Computed values

compound  space group  case  method  remark  result  measured
caesium platinide (Cs₂Pt)  Pn3̄m, #224  -  r²SCAN+rVV10  -  net magnetization 0.00 Bohr magnetons per atom  -
fcc La  Fm-3m  -  DFT (r2SCAN)  -  5d orbital population per La atom (occupied states) 2.3; centre of gravity of the occupied La 5d states with respect to the Fermi energy -0.87 eV; 4f orbital population per La atom (occupied states) 0.1; centre of gravity of the occupied La 4f states with respect to the Fermi energy -0.55 eV  -
iodine chloride (ICl)  P2₁/c, #14  -  r²SCAN-L  -  a 12.392 Å; cell parameter along the b axis 4.419 Å; c lattice constant 11.836 Å; angle β between lattice vectors a and c 115.09 degrees  -
Rb₃Pa₃TiS₈  R3̄m, #166  -  r²SCAN+rVV10  -  nearest-neighbour Ti–S distance 2.62 Å; nearest-neighbour Pa–S distance 2.74 Å; nearest-neighbour Rb–S distance 3.26 Å  -
YPt₈Sb₂  C2/m, #12  -  DFT (r2SCAN)  -  interband contribution to ε2 at 3 eV 14; interband contribution to ε2 at 5 eV 8.2  -
SrHfGeO₅  C2/c, #15  T = 300 K  DFT (r2SCAN)  -  phonon thermal conductivity along the a axis 2.6 W/(m·K); b-axis lattice thermal conductivity 2.1 W/(m·K); κL,c 2.3 W/(m·K)  -
Zr₃SnC  Cmcm, #63  -  DFT (r2SCAN)  -  mean Bader atomic volume of zirconium 16.3 Å3; mean Bader atomic volume of tin 31.0 Å3; mean Bader atomic volume of carbon 15.3 Å3  -
Y₃RhCu₃  C2/m, #12  -  DFT (r2SCAN)  -  interband contribution to ε2 at 0.5 eV 77; interband contribution to ε2 at 0.75 eV 45; interband contribution to ε2 at 1 eV 34; interband contribution to ε2 at 1.25 eV 25; interband contribution to ε2 at 1.5 eV 22; interband contribution to ε2 at 2 eV 17  -
Sc₄Sb₃Se  Cmmm, #65  -  PBEsol + SOC  -  phonon cutoff energy 31 meV  -
rhodium trifluoride (101̄4) (R3̄c) on a calcium peroxide (001) (I4/mmm) substrate  -  -  r²SCAN+rVV10 with HSE06 band edges  -  band offset VBM(RhF₃) − VBM(CaO₂) 0.372 eV; band offset CBM(RhF₃) − CBM(CaO₂) -1.54 eV  -
Li₂WBr₆  R3̄, #148  -  r²SCAN+U+rVV10  -  NV (300 K) 1.8e+20 per cm³; spacing between the uppermost valence band and the next one of like spin 0.30 eV; energy distance to the opposite-spin VBM 0.57 eV  -
Ga₇PSb₆  I4̄m2, #119  -  SevenNet-0 (machine-learned potential)  without LO-TO splitting  highest optical phonon frequency at Γ 279 1/cm  -
calcium copper selenite (CaCu(SeO₃)₂)  C2/c, #15  -  DFT (r2SCAN)  without LO-TO splitting  highest optical phonon frequency at Γ 869 1/cm  -
CaCoZnP  P4/nmm, #129  -  DFT (r2SCAN)  -  nearest-neighbour Co–P distance 2.20 Å; nearest-neighbour spacing d(Zn–Zn) 2.63 Å; nearest-neighbour Ca–P distance 2.96 Å  -
S₀.₈₄Ge₀.₁₆ glass  -  -  r²SCAN+rVV10  a learned potential made the glass  specific mass 2.33 g/cm³  -
stibnite Sb2S3  Pnma  holes  HSE06 + SOC  -  maximum S²σ/τ at 300 K for abs(S) ≥ 100 μV/K 8.5 ×10¹⁰ W/(m K² s)  -
K₂YPuO₆  Fm3̄m, #225  -  DFT (r2SCAN)  -  ΔHf -2.74 eV per atom  -
SrPt₂Sn₄  Pnma, #62  -  DFT (r2SCAN)  -  ρλ product along the least favorable axis 29.9 ×10⁻¹⁶ Ω m²  -
Ca₂ScSbO₆  C2/m, #12  -  DFT (r2SCAN)  -  average Bader charge of Ca 1.61 e; average Bader charge of Sc 2.11 e; average Bader charge of Sb 3.08 e; average Bader charge of O -1.40 e  -
SrLaZnTaO₆ (101̄)  Pc, #7  -  DFT (r2SCAN)  -  surface energy σ 1.27 J m⁻²  -
Cu₄Hg₂SiGeS₈  Pm, #6  +1% [100] uniaxial strain, lateral dimensions fixed  CHGNet 0.3.0 (machine-learned potential)  without LO-TO splitting  highest optical phonon frequency at Γ 347 1/cm  -
zinc selenate (ZnSeO₄)  Cmcm, #63  -  DFT (r2SCAN)  -  averaged Zn self-IFC 128 N/m; averaged Se self-IFC 923 N/m; averaged O self-IFC 265 N/m  -
ScLiS2  P3m1  -  DFT-PBEsol  -  ΔHf -1.80 eV per atom  -
Ca₂Ni₄Sn₃Ge  P4̄m2, #115  -  DFT (r2SCAN)  -  nearest-neighbour Ni–Ge distance 2.48 Å; nearest-neighbour Ni–Sn distance 2.48 Å; nearest-neighbour Ca–Sn distance 3.29 Å  -
GaAl5SbAs5  P3m1  -4.5% biaxial strain in the (0001) plane  GFN1-xTB (tight binding)  without LO-TO splitting  highest optical phonon frequency at Γ 437 1/cm  -
Sr3P2  P-3m1  -  r²SCAN+rVV10  -  rigidity modulus 17.2 GPa; Young's modulus 44.6 GPa; negative ratio of transverse to axial strain 0.29; volumetric mass density 3.55 g/cm³; bulk modulus (K) 28.7 GPa; universal anisotropy index A^U 5.5  Sr3P2 (phase not stated): density 2.68 g/cm³
NbRh₂  P6₃/mmc, #194  -  SevenNet-l3i5 (machine-learned potential)  -  ΔHf -0.21 eV per atom  -
Cu₄Rh₂TiAl₅  I4/mmm, #139  -  MACE-MPA-0 (machine-learned potential)  -  Debye temperature from elastic constants 439.0 K  -
MoO3  P6/mmm  -  DFT-PBEsol  -  ΔHf -1.69 eV per atom  MoO3 (Pnma): formation enthalpy -755.3 kJ/mol, or -1.957 eV/atom (298 K)
2H-aluminium nitride  -  defect pair of a substitutional B impurity at the Al site and a N interstitial  DFT (r2SCAN)  -  transition level ε(+2/+3) measured from the VBM -0.16 eV; transition level ε(+1/+2) measured from the VBM 0.57 eV; transition level ε(0/+1) measured from the VBM 1.12 eV; transition level ε(-1/0) measured from the VBM 2.18 eV  -
Fe2CoPt6Ni3  C2/m  -  SevenNet-0 (machine-learned potential)  -  polycrystalline transverse sound velocity 2.068 km s⁻¹; Debye temperature from elastic constants 290.6 K  -
BaSrTiS₄  P2₁/m, #11  -  SCAN+rVV10  doubtful: it includes the strain energy of another functional's geometry  ΔHf -2.14 eV per atom  -